Simulation summary

Q: What does r²SCAN give for GdKNaNbO5 (P4/nmm) (at 300 K)?
A: The lattice thermal conductivity κ_L of an individual 100 nm crystallite along the a axis is 2.2 W/(m K), the b-axis κ_ph within one 100 nm crystallite is 2.2 W/(m K) and the phonon thermal conductivity in the c direction inside one 100 nm grain is 1.4 W/(m K).

Q: What does r²SCAN give for layered perovskite Ca2Nb2O7 (P21) (at 300 K)?
A: The lattice thermal conductivity κ_L of an individual 100 nm crystallite along the a axis is 2.7 W/(m K), the b-axis κ_ph within one 100 nm crystallite is 2.0 W/(m K) and the phonon thermal conductivity in the c direction inside one 100 nm grain is 1.3 W/(m K).

Q: What does r²SCAN give for IrS2 (Pnma) (at 600 K)?
A: The lattice thermal conductivity κ_L of an individual 100 nm crystallite along the a axis is 3.3 W/(m K), the b-axis κ_ph within one 100 nm crystallite is 14 W/(m K) and the phonon thermal conductivity in the c direction inside one 100 nm grain is 4.2 W/(m K).

Task: estimate the r²SCAN result for SeV (P63/mmc) (at 300 K).
Answer: lattice thermal conductivity κ_L of an individual 100 nm crystallite along the a axis 10 W/(m K), b-axis κ_ph within one 100 nm crystallite 10 W/(m K) and phonon thermal conductivity in the c direction inside one 100 nm grain 18 W/(m K)

Q: What does r²SCAN give for As5Co5V4 (I-4) (at 300 K)?
A: The lattice thermal conductivity κ_L of an individual 100 nm crystallite along the a axis is 8.9 W/(m K), the b-axis κ_ph within one 100 nm crystallite is 8.9 W/(m K) and the phonon thermal conductivity in the c direction inside one 100 nm grain is 10 W/(m K).

Task: estimate the r²SCAN+rVV10 result for AsCrS3 (Pnma) (at 600 K).
Answer: lattice thermal conductivity κ_L of an individual 100 nm crystallite along the a axis 0.96 W/(m K), b-axis κ_ph within one 100 nm crystallite 6.2 W/(m K) and phonon thermal conductivity in the c direction inside one 100 nm grain 0.60 W/(m K)

Q: What does r²SCAN give for Ba5Cl2O9Ru2 (P63/mmc) (at 300 K)?
A: The lattice thermal conductivity κ_L of an individual 100 nm crystallite along the a axis is 1.2 W/(m K), the b-axis κ_ph within one 100 nm crystallite is 1.2 W/(m K) and the phonon thermal conductivity in the c direction inside one 100 nm grain is 0.59 W/(m K).

Q: What does r²SCAN+rVV10 give for AlSe (C2/m) (at 300 K)?
A: The lattice thermal conductivity κ_L of an individual 100 nm crystallite along the a axis is 1.2 W/(m K), the b-axis κ_ph within one 100 nm crystallite is 9.9 W/(m K) and the phonon thermal conductivity in the c direction inside one 100 nm grain is 1.7 W/(m K).

Task: estimate the r²SCAN+rVV10 result for AsP3 (Cm) (at 600 K).
Answer: lattice thermal conductivity κ_L of an individual 100 nm crystallite along the a axis 2.7 W/(m K), b-axis κ_ph within one 100 nm crystallite 14 W/(m K) and phonon thermal conductivity in the c direction inside one 100 nm grain 7.9 W/(m K)

Task: estimate the r²SCAN result for InO4RhZn (Imma) (at 600 K).
Answer: lattice thermal conductivity κ_L of an individual 100 nm crystallite along the a axis 6.7 W/(m K), b-axis κ_ph within one 100 nm crystallite 5.5 W/(m K) and phonon thermal conductivity in the c direction inside one 100 nm grain 5.1 W/(m K)

Q: What does r²SCAN give for La2O6PdZn (P21/c) (at 600 K)?
A: The lattice thermal conductivity κ_L of an individual 100 nm crystallite along the a axis is 1.9 W/(m K), the b-axis κ_ph within one 100 nm crystallite is 1.7 W/(m K) and the phonon thermal conductivity in the c direction inside one 100 nm grain is 1.9 W/(m K).

Task: estimate the r²SCAN result for Cu2SSe2Si (Cmc21) (at 300 K).
Answer: lattice thermal conductivity κ_L of an individual 100 nm crystallite along the a axis 1.5 W/(m K), b-axis κ_ph within one 100 nm crystallite 1.6 W/(m K) and phonon thermal conductivity in the c direction inside one 100 nm grain 1.9 W/(m K)

Q: What does r²SCAN give for CaO4W (P2/c) (at 300 K)?
A: The lattice thermal conductivity κ_L of an individual 100 nm crystallite along the a axis is 2.7 W/(m K), the b-axis κ_ph within one 100 nm crystallite is 1.7 W/(m K) and the phonon thermal conductivity in the c direction inside one 100 nm grain is 3.6 W/(m K).

Task: estimate the r²SCAN+rVV10 result for CdS4SnTl2 (I-42m) (at 300 K).
Answer: lattice thermal conductivity κ_L of an individual 100 nm crystallite along the a axis 0.33 W/(m K), b-axis κ_ph within one 100 nm crystallite 0.33 W/(m K) and phonon thermal conductivity in the c direction inside one 100 nm grain 1.4 W/(m K)

Q: What does r²SCAN+rVV10 give for CdAlSbS (R3m) (at 300 K)?
A: The lattice thermal conductivity κ_L of an individual 100 nm crystallite along the a axis is 5.4 W/(m K), the b-axis κ_ph within one 100 nm crystallite is 5.4 W/(m K) and the phonon thermal conductivity in the c direction inside one 100 nm grain is 3.3 W/(m K).

Task: estimate the r²SCAN result for O4PZr (Cm) (at 600 K).
Answer: lattice thermal conductivity κ_L of an individual 100 nm crystallite along the a axis 2.4 W/(m K), b-axis κ_ph within one 100 nm crystallite 3.1 W/(m K) and phonon thermal conductivity in the c direction inside one 100 nm grain 1.8 W/(m K)

Task: estimate the r²SCAN result for O3SrTa (Pnma) (at 300 K) (remark: metallic, and in good metals electrons carry most of the heat; the lattice part leaves out scattering by electrons, so may be too high).
Answer: lattice thermal conductivity κ_L of an individual 100 nm crystallite along the a axis 5.2 W/(m K), b-axis κ_ph within one 100 nm crystallite 5.4 W/(m K) and phonon thermal conductivity in the c direction inside one 100 nm grain 5.2 W/(m K)

Task: estimate the r²SCAN result for BeLi2S4Si (I-4) (at 600 K).
Answer: lattice thermal conductivity κ_L of an individual 100 nm crystallite along the a axis 4.5 W/(m K), b-axis κ_ph within one 100 nm crystallite 4.5 W/(m K) and phonon thermal conductivity in the c direction inside one 100 nm grain 4.9 W/(m K)

Task: estimate the r²SCAN result for ordered CuSiAs0.5P1.5 (C2) (at 300 K) (remark: metallic, and in good metals electrons carry most of the heat; the lattice part leaves out scattering by electrons, so may be too high).
Answer: lattice thermal conductivity κ_L of an individual 100 nm crystallite along the a axis 5.8 W/(m K), b-axis κ_ph within one 100 nm crystallite 4.2 W/(m K) and phonon thermal conductivity in the c direction inside one 100 nm grain 5.7 W/(m K)

Task: estimate the r²SCAN+rVV10 result for HfZrS6 (Pm) (at 300 K).
Answer: lattice thermal conductivity κ_L of an individual 100 nm crystallite along the a axis 6.1 W/(m K), b-axis κ_ph within one 100 nm crystallite 12 W/(m K) and phonon thermal conductivity in the c direction inside one 100 nm grain 0.73 W/(m K)

Q: What does r²SCAN give for O8Pd4Sr (R-3m) (at 300 K)?
A: The lattice thermal conductivity κ_L of an individual 100 nm crystallite along the a axis is 8.5 W/(m K), the b-axis κ_ph within one 100 nm crystallite is 8.5 W/(m K) and the phonon thermal conductivity in the c direction inside one 100 nm grain is 2.3 W/(m K).

Task: estimate the r²SCAN+rVV10 result for BaLa2Se4 (Pnma) (at 600 K).
Answer: lattice thermal conductivity κ_L of an individual 100 nm crystallite along the a axis 0.59 W/(m K), b-axis κ_ph within one 100 nm crystallite 0.96 W/(m K) and phonon thermal conductivity in the c direction inside one 100 nm grain 0.62 W/(m K)

Task: estimate the r²SCAN+rVV10 result for BrCuSe2 (P21/c) (at 300 K).
Answer: lattice thermal conductivity κ_L of an individual 100 nm crystallite along the a axis 1.2 W/(m K), b-axis κ_ph within one 100 nm crystallite 0.99 W/(m K) and phonon thermal conductivity in the c direction inside one 100 nm grain 0.50 W/(m K)

Q: What does r²SCAN+rVV10 give for Ba2GaPSn (P21/m) (at 300 K)?
A: The lattice thermal conductivity κ_L of an individual 100 nm crystallite along the a axis is 0.90 W/(m K), the b-axis κ_ph within one 100 nm crystallite is 2.9 W/(m K) and the phonon thermal conductivity in the c direction inside one 100 nm grain is 1.1 W/(m K).